Computed values

HSE06 predicts that cesium sodium antimonide (CsNa2Sb) (Fm-3m) has a calculated smallest direct gap of 1.329 eV.

PBEsol predicts that calcium zinc oxide (CaZnO2) (P3121) has a calculated smallest direct gap of 2.426 eV.

Experimentally, unstrained ZnSiP2 (I-42d) has a smallest direct gap of 3.03 eV (80 K, thermoreflection) and a hole mass of 0.4 m_e (300 K, Hall effect). HSE06 gives chalcopyrite ZnSiP2 (under biaxial strain of -1.6% in the (001) plane) a calculated smallest direct gap of 2.177 eV, a hole mass (harmonic mean over directions) of 0.290 m_e, an energy relative to the unstrained cell of 4.592 meV/atom and a mean in-plane stress, positive in tension of -2.457 GPa.

r2SCAN0 gives barium zirconium selenide (BaZrSe3) (I4/mcm) a calculated smallest direct gap of 2.313 eV.

In experiments on unstrained BaTa2O6 (tetragonal, P4/mbm), the band gap is 3.8 eV. HISS gives barium tantalum oxide (BaTa2O6) (P-31m) (under biaxial strain of +1.5% in the (11-20) plane) a calculated smallest direct gap of 6.947 eV.

In the lab, Mg2SiO4 (forsterite, Pnma) shows an optical gap of 7.5 eV (single crystal, onset of absorption, possibly excitonic, band gap may be higher, optical transmission). r2SCANh predicts that Mg2SiO4 (P-3m1) has a calculated smallest direct gap of 6.513 eV.

HSE06 predicts that yttrium aluminum nitride (Y2AlN3) (Immm) (under biaxial strain of +1.6% in the (010) plane) has a calculated smallest direct gap of 2.276 eV.

GLLB-SC gives ordered BeSn0.5Si0.5P2 (I-4) (under biaxial strain of +2% in the (001) plane) a calculated smallest direct gap of 2.024 eV.

AM05 predicts that BiTlF6 (Fm-3m) (-2.4% uniaxial strain along [001]) has a calculated smallest direct gap of 2.934 eV.

PBEsol gives hafnium platinum silicide (HfPtSi) (F-43m) a calculated smallest direct gap of 2.137 eV.

DD-RSH-CAM gives NiRbO6I (P312) (1.5 GPa) a calculated smallest direct gap of 4.761 eV and a median energy of the optical transitions of 8.587 eV.

r2SCANh gives ordered Mg0.25Cd0.25Hg0.5Se (P3m1) a calculated smallest direct gap of 0.602 eV.